When cubic AgLiK₂F₆ (space group Fm3̄m, no. 225) is calculated with r²SCAN, the number of electrons in occupied 3p states per K atom is 6.0, the VBM-referenced center of mass of the occupied K 3p partial DOS is -10.53 eV, the number of electrons in occupied 4d states per Ag atom is 8.9, the VBM-referenced center of mass of the occupied Ag 4d partial DOS is -3.79 eV, the number of electrons in occupied 2p states per F atom is 5.7 and the VBM-referenced center of mass of the occupied F 2p partial DOS is -2.37 eV.

When Pb(SeH)I (space group P63mc) is calculated with r²SCAN+rVV10 shifted to the HSE06 gap, the real part of the refractive index at 589 nm with the electric field perpendicular to c is 2.73 and the RI at 589 nm (along c) is 2.48.

We ran r²SCAN+U+rVV10 on Li2FeI4 (space group P-42m) and found that its electron effective mass for density of states calculations is 15 m_e, its conduction band effective density of states Nc at 300 K is 1.5e+21 cm^-3, its energy of the next same-spin conduction band above the lowest conduction band is 0.15 eV, its mh is 5.2 m_e, its density-of-states mass md* for holes is 6.0 m_e and its effective density of states in the valence band at 300 K is 3.7e+20 cm^-3.

When cubic potassium astatide (KAt) (space group Fm3̄m, no. 225) is calculated with HSE06, the a is 7.326 angstrom, the mass density is 4.208 g/cm3, the average nearest-neighbor distance ⟨dNN⟩ is 3.663 angstrom and the shortest K–X distance (X any atom) is 3.663 angstrom.

We ran r²SCAN+U on NiGeWO6 (space group P3c1) and found that its mass density is 6.68 g/cm3 and its signed distance to the hull of all other phases (positive above) is 232 meV atom⁻¹.

When monoclinic Ni₃Sc₄ (space group C2/m, no. 12) is calculated with r²SCAN, the reflectance at a wavelength of 450 nm is 44 %, the reflectance at a wavelength of 550 nm is 49 %, the reflectance at a wavelength of 633 nm is 49 % and the reflectance at a wavelength of 650 nm is 49 %.

When cubic Cu (110) on an orthorhombic CaSO₄ (001) substrate, fit 3 is calculated with r²SCAN+rVV10 with HSE06 band edges (remark: this method failed a lab check: a barrier's change between two metals on one substrate), the ΦBn is 3.54 eV and the ΦBp is 4.68 eV.

We ran HSE06 on MnSb2O6 (space group P-31m) and found that its ΔHf is -1.54 eV/atom.

When hole-type charge carriers in cubic ordered Ga₀.₇₅Al₀.₂₅Sb (space group P4̄3m, no. 215) is calculated with r²SCAN + SOC (remark: The undoped crystal's own electrons and holes change the coefficient by 10 μV/K or more up to 10¹⁸ per cm³ at 600 K and up to 10¹⁹ at 900 K, and the second set's often at heavier doping and lower temperature too. Those values, of which some even have their sign reversed, hang on the gap, and on giving electrons and holes the same relaxation time. r2SCAN usually makes a gap too narrow. HSE06 gives these bands a gap of 0.83 eV), the Seebeck coefficient (1e+18 cm⁻³ doping, 600 K) is 457 uV/K, the Seebeck coefficient (1e+19 cm⁻³ doping, 600 K) is 300 uV/K and the Seebeck coefficient (1e+20 cm⁻³ doping, 600 K) is 134 uV/K.

We ran r²SCAN+U on triclinic V₃LiO₆ (space group P1, no. 1) and found that its magnetic transition temperature (MFA) is 208 K, its asymptotic Curie temperature is 151 K, its bandwidth of spin-wave excitations is 148 meV and its maximum magnon propagation speed is 6.7 km/s.

When a lanthanum antisite on the barium site (La_Ba) in tetragonal ZnLa₂BaS₅ (space group I4/mcm, no. 140) (under the most favorable growth conditions for the defect) is calculated with r²SCAN with HSE06 band edges, the formation energy (EF = Eg/2) is -0.05 eV.

We ran r²SCAN on the (001) surface of W2Mo (space group Fmmm) and found that its F adsorption energy (r2SCAN) is -1.44 eV.

We ran HSE06 on tetragonal SnZn₂La₃ (space group P4/mmm, no. 123) (keeping the La₃Zn₂Al lattice) and found that its N(E) within ~0.2 eV of EF is 0.682 states/eV per atom.

When rhombohedral SnIn₂MgO₆ (space group R3, no. 146) (at 600 kelvin) is calculated with r²SCAN, the frequency at which the normalised accumulated lattice thermal conductivity reaches 50% is 61 1/cm and the frequency at which the normalised accumulated lattice thermal conductivity reaches 90% is 118 1/cm.

We ran r²SCAN on HfNb2Mn (space group Immm) and found that its wavelength of the reflectance dip is 660 nm and its dip reflectivity R_dip is 58 %.

When tetragonal Sc₄BSeS₂ (space group I4̄m2, no. 119) is calculated with r²SCAN, the Bader volume averaged over Sc sites is 10.8 Å³, the Bader volume averaged over B sites is 23.1 Å³, the Bader volume averaged over Se sites is 26.5 Å³ and the Bader volume averaged over S sites is 25.0 Å³.